Simulation summary

wurtzite AlP (space group P63mc) by r²SCAN → electrons per atom (filled shells, Al 3p) 1.7, electrons per atom (filled shells, P 3p) 4.0, band centre from the valence band top (filled shells, P 3p) -2.53 eV
Mn2FeNiN (space group P4/mmm) by r²SCAN → electrons per atom (filled shells, Mn 3d) 5.6, band centre from the Fermi level (filled shells, Mn 3d) -2.84 eV, electrons per atom (filled shells, Fe 3d) 6.5, band centre from the Fermi level (filled shells, Fe 3d) -3.30 eV, electrons per atom (filled shells, Ni 3d) 8.9, band centre from the Fermi level (filled shells, Ni 3d) -1.89 eV
orthorhombic PbPdP2O7 (space group Pnma) by r²SCAN → electrons per atom (filled shells, Pb 6s) 1.9, band centre from the valence band top (filled shells, Pb 6s) -6.61 eV, electrons per atom (filled shells, Pb 6p) 0.7, band centre from the valence band top (filled shells, Pb 6p) -5.78 eV, electrons per atom (filled shells, Pd 4d) 8.6, band centre from the valence band top (filled shells, Pd 4d) -2.71 eV
Mg3Co4Si4 (space group I-43m) by r²SCAN → electrons per atom (filled shells, Co 3d) 8.1, band centre from the Fermi level (filled shells, Co 3d) -2.03 eV, electrons per atom (filled shells, Si 3p) 3.3, band centre from the Fermi level (filled shells, Si 3p) -3.64 eV
orthorhombic La2AgSi (space group Amm2) by r²SCAN → electrons per atom (filled shells, La 5d) 2.1, band centre from the Fermi level (filled shells, La 5d) -1.69 eV, electrons per atom (filled shells, La 4f) 0.1, band centre from the Fermi level (filled shells, La 4f) -1.28 eV, electrons per atom (filled shells, Ag 4d) 9.7, band centre from the Fermi level (filled shells, Ag 4d) -5.31 eV
monoclinic Na4ScSbO6 (space group C2) by r²SCAN → electrons per atom (filled shells, Sc 3d) 1.2, band centre from the valence band top (filled shells, Sc 3d) -1.86 eV, electrons per atom (filled shells, Sb 5s) 0.7, band centre from the valence band top (filled shells, Sb 5s) -6.83 eV, electrons per atom (filled shells, Sb 5p) 1.1, band centre from the valence band top (filled shells, Sb 5p) -3.62 eV
Sr3Rh4Ga2 (space group C2/m) by r²SCAN → electrons per atom (filled shells, Rh 4d) 8.6, band centre from the Fermi level (filled shells, Rh 4d) -2.02 eV, electrons per atom (filled shells, Ga 4s) 1.4, band centre from the Fermi level (filled shells, Ga 4s) -6.66 eV, electrons per atom (filled shells, Ga 4p) 2.3, band centre from the Fermi level (filled shells, Ga 4p) -2.74 eV
smirnite (Bi2O2(TeO3)) by r2SCAN+rVV10 → electrons per atom (filled shells, Bi 6s) 1.8, band centre from the valence band top (filled shells, Bi 6s) -7.88 eV, electrons per atom (filled shells, Bi 6p) 1.3, band centre from the valence band top (filled shells, Bi 6p) -3.55 eV, electrons per atom (filled shells, Te 5s) 1.3, band centre from the valence band top (filled shells, Te 5s) -8.47 eV
triclinic Ag2Zn6Ga3 (space group P-1) by r²SCAN → electrons per atom (filled shells, Ag 4d) 9.8, band centre from the Fermi level (filled shells, Ag 4d) -5.66 eV, electrons per atom (filled shells, Zn 3d) 10, band centre from the Fermi level (filled shells, Zn 3d) -7.89 eV, electrons per atom (filled shells, Ga 4s) 1.5, band centre from the Fermi level (filled shells, Ga 4s) -6.45 eV
rhombohedral YNiAl4Ge2 (space group R-3m) by r²SCAN → electrons per atom (filled shells, Y 4d) 2.0, band centre from the Fermi level (filled shells, Y 4d) -2.75 eV, electrons per atom (filled shells, Ni 3d) 8.9, band centre from the Fermi level (filled shells, Ni 3d) -2.48 eV, electrons per atom (filled shells, Al 3p) 2.0, band centre from the Fermi level (filled shells, Al 3p) -3.90 eV
LiTlPb2Br6 (space group R3) by r2SCAN+rVV10 → electrons per atom (filled shells, Br 4p) 5.4, band centre from the valence band top (filled shells, Br 4p) -1.87 eV
triclinic Ba2UOsO8 (space group P-1) by r²SCAN → electrons per atom (filled shells, Ba 5p) 5.9, band centre from the valence band top (filled shells, Ba 5p) -11.70 eV, electrons per atom (filled shells, U 6d) 1.6, band centre from the valence band top (filled shells, U 6d) -4.32 eV, electrons per atom (filled shells, U 5f) 2.5, band centre from the valence band top (filled shells, U 5f) -2.75 eV
triclinic La3Ni2Rh4 (space group P-1) by r²SCAN → electrons per atom (filled shells, Rh 4d) 8.3, band centre from the Fermi level (filled shells, Rh 4d) -2.49 eV
cubic V6CoSi (space group Pm-3) by r²SCAN → electrons per atom (filled shells, V 3d) 4.0, band centre from the Fermi level (filled shells, V 3d) -1.85 eV, electrons per atom (filled shells, Co 3d) 7.8, band centre from the Fermi level (filled shells, Co 3d) -2.45 eV, electrons per atom (filled shells, Si 3p) 3.2, band centre from the Fermi level (filled shells, Si 3p) -3.95 eV
orthorhombic Mg8AgAu2 (space group Immm) by r²SCAN → electrons per atom (filled shells, Ag 4d) 9.9, band centre from the Fermi level (filled shells, Ag 4d) -5.35 eV, electrons per atom (filled shells, Au 5d) 9.8, band centre from the Fermi level (filled shells, Au 5d) -5.24 eV
cubic Y4Ir7Ga6 (space group Im-3m) by r²SCAN → electrons per atom (filled shells, Y 4d) 2.1, band centre from the Fermi level (filled shells, Y 4d) -3.03 eV, electrons per atom (filled shells, Ir 5d) 8.0, band centre from the Fermi level (filled shells, Ir 5d) -2.57 eV, electrons per atom (filled shells, Ga 4s) 1.2, band centre from the Fermi level (filled shells, Ga 4s) -6.75 eV
orthorhombic Pr4Ni7In8 (space group Cmmm) by r²SCAN → electrons per atom (filled shells, Pr 5d) 2.3, band centre from the Fermi level (filled shells, Pr 5d) -2.31 eV, electrons per atom (filled shells, Ni 3d) 8.9, band centre from the Fermi level (filled shells, Ni 3d) -1.73 eV, electrons per atom (filled shells, In 5s) 1.1, band centre from the Fermi level (filled shells, In 5s) -5.92 eV
SrAg2SiSe4 (space group I222) by r2SCAN+rVV10 → electrons per atom (filled shells, Ag 4d) 9.8, band centre from the valence band top (filled shells, Ag 4d) -4.66 eV, electrons per atom (filled shells, Si 3p) 2.3, electrons per atom (filled shells, Se 4p) 4.8, band centre from the valence band top (filled shells, Se 4p) -3.94 eV
Mo2Cr (space group Cmcm) by r²SCAN → electrons per atom (filled shells, Mo 4d) 5.2, band centre from the Fermi level (filled shells, Mo 4d) -2.91 eV, electrons per atom (filled shells, Cr 3d) 5.1, band centre from the Fermi level (filled shells, Cr 3d) -2.29 eV
La5ZnGe2 (space group I4/mcm) by r²SCAN → electrons per atom (filled shells, Ge 4s) 1.3, band centre from the Fermi level (filled shells, Ge 4s) -8.06 eV, electrons per atom (filled shells, Ge 4p) 2.8, band centre from the Fermi level (filled shells, Ge 4p) -2.02 eV
ThGeI6 (space group P-31m) by r2SCAN+rVV10 → electrons per atom (filled shells, Th 6d) 2.3, electrons per atom (filled shells, Th 5f) 0.6, band centre from the valence band top (filled shells, Th 5f) -1.36 eV, electrons per atom (filled shells, Ge 4s) 2.0, band centre from the valence band top (filled shells, Ge 4s) -6.38 eV, electrons per atom (filled shells, Ge 4p) 1.8
orthorhombic Fr2ZnPb (space group Cmcm) by r²SCAN → electrons per atom (filled shells, Zn 3d) 10, band centre from the valence band top (filled shells, Zn 3d) -7.13 eV, electrons per atom (filled shells, Pb 6s) 1.8, band centre from the valence band top (filled shells, Pb 6s) -8.02 eV, electrons per atom (filled shells, Pb 6p) 3.9, band centre from the valence band top (filled shells, Pb 6p) -1.09 eV
tetragonal BaMnCoAs2 (space group I-4m2) by r²SCAN → electrons per atom (filled shells, As 4s) 1.7, band centre from the Fermi level (filled shells, As 4s) -11.09 eV, electrons per atom (filled shells, As 4p) 4.4, band centre from the Fermi level (filled shells, As 4p) -3.06 eV
monoclinic CaSb3O(PO4)3 (space group P21/m) by r²SCAN → electrons per atom (filled shells, O 2p) 5.0, band centre from the valence band top (filled shells, O 2p) -4.51 eV